Crystal & Space group & Method & Result \\
\hline
CoRuY$_{2}$Zn & Imm2, No. 44 & r2SCAN meta-GGA & nearest-neighbour bond length d(Co–Ru) 2.47 Å; nearest-neighbour bond length d(Co–Zn) 2.53 Å; nearest-neighbour bond length d(Y–Co) 2.90 Å \\
Pd$_{6}$Pt$_{6}$Sr & Immm, No. 71 & r2SCAN meta-GGA & d$_{NN}$(Pt–Pt) 2.64 Å; nearest-neighbour bond length d(Pd–Pt) 2.65 Å; d$_{NN}$(Pd–Pd) 2.71 Å; nearest-neighbour bond length d(Sr–Pd) 3.17 Å \\
LaSn3Se6 & P21/m & r2SCAN+rVV10 & nearest-neighbour bond length d(Sn–Se) 2.62 Å; nearest-neighbour bond length d(La–Se) 3.05 Å \\
Rh2AsO6 & Pnnm & r2SCAN meta-GGA & nearest-neighbour bond length d(As–O) 1.85 Å; nearest-neighbour bond length d(Rh–O) 1.99 Å \\
PdTi$_{3}$ & Pm$\bar{3}$n, No. 223 & r2SCAN meta-GGA & d$_{NN}$(Ti–Ti) 2.53 Å; nearest-neighbour bond length d(Ti–Pd) 2.83 Å \\
Fe$_{5}$Ti$_{4}$V$_{3}$ & Amm2, No. 38 & r2SCAN meta-GGA & nearest-neighbour bond length d(V–Fe) 2.33 Å; d$_{NN}$(Fe–Fe) 2.36 Å; nearest-neighbour bond length d(Ti–Fe) 2.80 Å; nearest-neighbour bond length d(Ti–V) 2.80 Å \\
Cs$_{2}$ErGdTe$_{4}$ & P$\bar{3}$m1, No. 164 & r2SCAN+rVV10 & nearest-neighbour bond length d(Er–Te) 3.08 Å; nearest-neighbour bond length d(Gd–Te) 3.12 Å; nearest-neighbour bond length d(Cs–Te) 3.76 Å \\
CuRb$_{2}$Se$_{4}$Ta & Fddd, No. 70 & r2SCAN+rVV10 & nearest-neighbour bond length d(Ta–Se) 2.41 Å; nearest-neighbour bond length d(Cu–Se) 2.44 Å; nearest-neighbour bond length d(Rb–Se) 3.53 Å \\